Calculated properties

At the r²SCAN+rVV10 level, orthorhombic SrCaMgP₂ (space group Cmc2₁, No. 36) shows an a-axis electron effective mass of 0.18 mₑ, an electron effective mass along c of 0.76 mₑ and an electron effective mass m_e* along the b direction of 0.92 mₑ.
According to r²SCAN+U, Cs2Ni(NO3)4 (space group P-1) has an electron effective mass at 19° from the c axis of 30 mₑ.
According to r²SCAN+U, Sr2MnHfO6 (space group I4/m) has an effective mass of electrons in the (001) plane of 0.52 mₑ and an electron effective mass along c of 1.4 mₑ.
At the r²SCAN+U level, triclinic YbMnF₆ (space group P1̄, No. 2) shows an effective electron mass at 5° to the b* axis of 4.7 mₑ.
According to r²SCAN+U, monoclinic TlUBr₄ (space group C2/c, No. 15) has an electron effective mass along c of 0.079 mₑ.
At the r²SCAN+U level, rhombohedral Na₄Sc₃VO₈ (space group R3̄m, No. 166) shows an effective mass of electrons in the (001) plane of 5.5 mₑ and an electron effective mass along c of 7.9 mₑ.
According to r2SCAN, SrInGaF6 (space group P312) has an effective mass of electrons in the (001) plane of 0.78 mₑ and an electron effective mass along c of 0.58 mₑ.
According to r2SCAN, monoclinic Ag₅Cu₃HP₄O₁₆ (space group C2/c, No. 15) has an electron effective mass m_e* along the b direction of 5.7 mₑ.
At the r2SCAN level, Gd4N2S3 (space group C2/m) shows an electron effective mass m_e* along the b direction of 0.48 mₑ, a m_e* at 6° from a of 2.1 mₑ and an effective mass of electrons at an angle of 6° to the normal of the ab plane of 7.8 mₑ.
According to r2SCAN, orthorhombic BaSO₄ (space group Cmcm, No. 63) has an a-axis electron effective mass of 0.49 mₑ, an electron effective mass along c of 0.51 mₑ and an electron effective mass m_e* along the b direction of 0.57 mₑ.
According to r²SCAN+rVV10, Na3ScNp2Se6 (space group C2/m) has an electron effective mass m_e* along the b direction of 0.33 mₑ, a m_e* at 2° from a of 0.37 mₑ and an effective mass of electrons at an angle of 2° to the normal of the ab plane of 0.83 mₑ.
According to r2SCAN, rhombohedral Cs₃(B₁₂H₁₂)Cl (space group R3̄m, No. 166) has an effective mass of electrons in the (001) plane of 0.42 mₑ and an electron effective mass along c of 0.49 mₑ.
At the r2SCAN level, monoclinic Tl₂Cu₂TeO₆ (space group C2/m, No. 12) shows an a-axis electron effective mass of 5.2 mₑ, an electron effective mass m_e* along the b direction of 6.0 mₑ and an electron effective mass perpendicular to the ab plane of 9.9 mₑ.
At the r²SCAN+rVV10 level, orthorhombic Cs₂MgI₃Br (space group Immm, No. 71) shows an electron effective mass m_e* along the b direction of 0.35 mₑ, an a-axis electron effective mass of 0.41 mₑ and an electron effective mass along c of 1.0 mₑ.
At the r2SCAN level, BaPbF6 (space group R-3) shows an effective mass of electrons in the (001) plane of 0.88 mₑ and an electron effective mass along c of 0.80 mₑ.
At the r2SCAN level, orthorhombic Pb₃TeO₄I₂ (space group Amm2, No. 38) shows an a-axis electron effective mass of 0.28 mₑ, an electron effective mass m_e* along the b direction of 0.40 mₑ and an electron effective mass along c of 1.3 mₑ.
According to r2SCAN, Ba2Ti4O9F2 (space group C2/m) has an electron effective mass m_e* along the b direction of 1.2 mₑ, an electron effective mass at 19° from the normal to the bc plane of 9.5 mₑ and an electron effective mass at 19° from the c axis of 37 mₑ.
According to r2SCAN, tetragonal SrCaH₂Cl₂ (space group P4mm, No. 99) has an effective mass of electrons in the (001) plane of 0.51 mₑ and an electron effective mass along c of 0.91 mₑ.
At the r²SCAN+U level, monoclinic Sr₂ZrVO₆ (space group P2₁/c, No. 14) shows an electron effective mass m_e* along the b direction of 0.64 mₑ, an a-axis electron effective mass of 0.73 mₑ and an electron effective mass perpendicular to the ab plane of 44 mₑ.
At the r2SCAN level, tetragonal Er₂Ge₂O₇ (space group P4₁2₁2, No. 92) shows an effective mass of electrons in the (001) plane of 0.49 mₑ and an electron effective mass along c of 0.37 mₑ.
At the r2SCAN level, monoclinic NdPO₄ (space group P2₁/c, No. 14) shows an electron effective mass at 7° from the normal to the bc plane of 0.79 mₑ, an electron effective mass at 7° from the c axis of 2.7 mₑ and an electron effective mass m_e* along the b direction of 3.6 mₑ.
According to r²SCAN+rVV10, monoclinic C₉H₁₆N₂O₆ (space group Cc, No. 9) has an effective electron mass at 4° to the [101] direction of 2.8 mₑ and a m_e* at 24° from a of 4.6 mₑ.
According to r²SCAN+rVV10, trigonal Cs₂GdTmS₄ (space group P3̄m1, No. 164) has an effective mass of electrons in the (001) plane of 0.54 mₑ and an electron effective mass along c of 0.61 mₑ.
At the r2SCAN level, orthopyroxene MgGeO₃ shows an a-axis electron effective mass of 0.38 mₑ, an electron effective mass m_e* along the b direction of 0.41 mₑ and an electron effective mass along c of 0.43 mₑ.